DFT results

Task: estimate the r2SCAN+DMFT at 600 K with a fixed double counting, paramagnetic result for Cu3Au-type MnPt<sub>3</sub>.
Answer: DMFT-calculated electronic gap of the paramagnet 0.0 eV, maximum instantaneous local moment along a single axis (DMFT) 4.03 μ_B and max. long-lived local moment m<sub>z</sub> (DMFT, PM phase) 3.90 μ_B

Q: What does r2SCAN+DMFT at 600 K with a fixed double counting, paramagnetic give for Fe6Al2B (Fm-3m) (double counting: fixed, bands: r2scan, kelvin: 600)?
A: The DMFT-calculated electronic gap of the paramagnet is 0.0 eV.

Task: estimate the r2SCAN+DMFT at 600 K with a fixed double counting, paramagnetic result for LiScMg<sub>2</sub>Cr<sub>4</sub>Si<sub>4</sub> (#6).
Answer: DMFT-calculated electronic gap of the paramagnet 0.0 eV and maximum instantaneous local moment along a single axis (DMFT) 3.39 μ_B

Q: What does r2SCAN+DMFT at 600 K with a fixed double counting, paramagnetic give for Ti<sub>2</sub>NbMn<sub>4</sub>Al (#123) (double counting: fixed, bands: r2scan, kelvin: 600)?
A: The DMFT-calculated electronic gap of the paramagnet is 0.0 eV, the max. long-lived local moment m<sub>z</sub> (DMFT, PM phase) is 0.71 μ_B and the maximum instantaneous local moment along a single axis (DMFT) is 2.00 μ_B.

Task: estimate the r2SCAN+DMFT at 600 K, paramagnetic result for BaFe<sub>2</sub>O<sub>4</sub> (barium monoferrite) (#36) (double counting: following, kelvin: 600).
Answer: DMFT-calculated electronic gap of the paramagnet 3.5 eV, max. long-lived local moment m<sub>z</sub> (DMFT, PM phase) 4.61 μ_B and maximum instantaneous local moment along a single axis (DMFT) 4.65 μ_B

Q: What does r2SCAN+DMFT at 600 K with a fixed double counting, paramagnetic give for FeCo10B3 (Fm-3m) (double counting: fixed, kelvin: 600)?
A: The DMFT-calculated electronic gap of the paramagnet is 0.0 eV, the max. long-lived local moment m<sub>z</sub> (DMFT, PM phase) is 2.36 μ_B and the maximum instantaneous local moment along a single axis (DMFT) is 2.69 μ_B.

Q: What does PBEsol+DMFT at 600 K with a fixed double counting, paramagnetic give for Zr3Cr2Ga6 (Pmmn) (double counting: fixed, bands: pbesol, kelvin: 600)?
A: The DMFT-calculated electronic gap of the paramagnet is 0.0 eV, the DMFT mass enhancement is 1.49, the γ<sub>DMFT</sub> per f.u. is 20.6 mJ/(mol K²), the max. long-lived local moment m<sub>z</sub> (DMFT, PM phase) is 0.79 μ_B and the maximum instantaneous local moment along a single axis (DMFT) is 2.233 μ_B.

Task: estimate the r2SCAN+DMFT at 600 K with U = 2.1 eV, J = 0.82 eV and a fixed double counting, paramagnetic result for L10 iron palladium (u: 2.1, j: 0.82, double counting: fixed, bands: r2scan, kelvin: 600).
Answer: DMFT-calculated electronic gap of the paramagnet 0.0 eV, max. long-lived local moment m<sub>z</sub> (DMFT, PM phase) 2.54 μ_B and maximum instantaneous local moment along a single axis (DMFT) 2.85 μ_B